Simulation summary

Within r2SCAN with HSE06 band edges, TaMoN/H-terminated diamond (001) (remark: this method failed its lab check) is found to have an n-type Schottky barrier of 3.80 eV and a p-type Schottky barrier of 1.49 eV. Within r2SCAN+rVV10 with HSE06 band edges, B₄C (010) contacted by TaAs (101) (remark: this method failed a lab check: a barrier's change between two metals on one substrate) is found to have an n-type Schottky barrier of 2.11 eV and a p-type Schottky barrier of 1.68 eV. RhGe on AlP(001) was studied in r2SCAN with HSE06 band edges (remark: this method failed a lab check: a barrier's change between two contacts on one III–V crystal; this method failed a lab check: a barrier's change between two nitrides or other such compounds on Si or Ge), where its n-type Schottky barrier equals 0.756 eV and its p-type Schottky barrier equals 1.50 eV. IrSi/AlN (0001̄) was studied in r2SCAN with HSE06 band edges (remark: this method failed its lab check), where its n-type Schottky barrier equals 2.40 eV and its p-type Schottky barrier equals 3.21 eV. Pm-3m TmTl(100) on P-43m Cu3VSe4(100) was studied in r2SCAN+rVV10 with HSE06 band edges (remark: this method failed a lab check: a barrier's change between two metals on one substrate; 4f levels left out), where its n-type Schottky barrier equals 0.54 eV and its p-type Schottky barrier equals 1.15 eV. the interface between Ru (0001) and Li₃PO₄ (010) (lithiophosphate type) was studied in r2SCAN+rVV10 with HSE06 band edges, where its n-type Schottky barrier equals 4.00 eV. HfGe₂/AlGaAs₂ (001) was studied in r2SCAN with HSE06 band edges (remark: this method failed a lab check: a barrier's change between two contacts on one III–V crystal; this method failed a lab check: a barrier's change between two nitrides or other such compounds on Si or Ge), where its n-type Schottky barrier equals 0.994 eV and its p-type Schottky barrier equals 0.745 eV. MgAu/Si (111) was studied in r2SCAN with HSE06 band edges (remark: this method failed its lab check), where its n-type Schottky barrier equals 0.66 eV and its p-type Schottky barrier equals 0.46 eV. HfS₂ (0001) contacted by TaSi₂ (0001) was studied in r2SCAN+rVV10 with HSE06 band edges (remark: this method failed a lab check: a barrier's change between two metals on one substrate), where its n-type Schottky barrier equals 0.24 eV and its p-type Schottky barrier equals 1.61 eV. NbIr₃/c-BN (001) was studied in r2SCAN with HSE06 band edges (remark: this method failed its lab check), where its n-type Schottky barrier equals 3.65 eV and its p-type Schottky barrier equals 2.13 eV. Within r2SCAN with hybrid band edges, the InAlAs₂/amorphous Zr₀.₇La₀.₃O₁.₈₅ interface (remark: a learned potential made the glass; this method failed its lab check) is found to have an electron tunneling barrier of 1.54 eV and a hole tunneling barrier of 2.827 eV. CuGaSe₂ (110) contacted by Pt₂Si (112) was studied in r2SCAN+rVV10 with HSE06 band edges (remark: this method failed a lab check: a barrier's change between two metals on one substrate), where its n-type Schottky barrier equals 0.47 eV and its p-type Schottky barrier equals 0.89 eV. BaGeF₆ (112̄0) contacted by Ir (111) was studied in r2SCAN+rVV10 with HSE06 band edges (remark: this method failed a lab check: a barrier's change between two metals on one substrate), where its n-type Schottky barrier equals 2.81 eV and its p-type Schottky barrier equals 5.75 eV. Within r2SCAN+rVV10 with HSE06 band edges, the interface between Pd (001) and La-terminated La₂SiO₅ (010) (X1 oxyorthosilicate type) is found to have an n-type Schottky barrier of 3.17 eV. Pm-3m ScAl3(100) on Fm-3m LiF(100) was studied in r2SCAN+rVV10 with HSE06 band edges (remark: this method failed a lab check: a barrier's change between two metals on one substrate), where its n-type Schottky barrier equals 4.12 eV and its p-type Schottky barrier equals 7.72 eV. the Ge/amorphous Nb₀.₆Si₀.₄O₂.₃ interface was studied in r2SCAN with hybrid band edges (remark: a learned potential made the glass; this method failed its lab check), where its electron tunneling barrier equals 1.628 eV and its hole tunneling barrier equals 3.892 eV. Within r2SCAN with HSE06 band edges, NiSi₂/Si (111), with interfacial Ga (remark: this method failed its lab check) is found to have an n-type Schottky barrier of 0.69 eV and a p-type Schottky barrier of 0.43 eV. Within r2SCAN with HSE06 band edges, NbN on 4H-SiC(000-1) (remark: this method failed its lab check) is found to have an n-type Schottky barrier of 1.23 eV and a p-type Schottky barrier of 1.90 eV. Within r2SCAN+rVV10 with HSE06 band edges, Fm-3m Au(111) on R-3m B(10-11) (remark: this method failed a lab check: a barrier's change between two metals on one substrate) is found to have an n-type Schottky barrier of 1.69 eV and a p-type Schottky barrier of 0.368 eV. Within r2SCAN with hybrid band edges, amorphous Hf0.7Si0.3O2 on monolayer MoSe2 (remark: a learned potential made the glass; this method failed its lab check) is found to have an electron tunneling barrier of 1.999 eV and a hole tunneling barrier of 3.102 eV. PrScO₃ (001) contacted by MoSi₂ (001) was studied in r2SCAN+rVV10 with HSE06 band edges (remark: this method failed a lab check: a barrier's change between two metals on one substrate; 4f levels left out), where its n-type Schottky barrier equals 1.96 eV and its p-type Schottky barrier equals 4.11 eV. Be on ZnSe(001) was studied in r2SCAN with HSE06 band edges (remark: this method failed a lab check: a barrier's change between two contacts on one III–V crystal; this method failed a lab check: a barrier's change between two nitrides or other such compounds on Si or Ge), where its n-type Schottky barrier equals 0.88 eV and its p-type Schottky barrier equals 1.42 eV. Li₃P (0001) contacted by TmIn₃ (111) was studied in r2SCAN+rVV10 with HSE06 band edges (remark: this method failed a lab check: a barrier's change between two metals on one substrate; 4f levels left out), where its n-type Schottky barrier equals 0.21 eV and its p-type Schottky barrier equals 1.08 eV. Within r2SCAN+rVV10 with HSE06 band edges, hexagonal MoTe₂ (0001) contacted by VB (010) (remark: this method failed a lab check: a barrier's change between two metals on one substrate) is found to have an n-type Schottky barrier of 0.34 eV and a p-type Schottky barrier of 0.87 eV.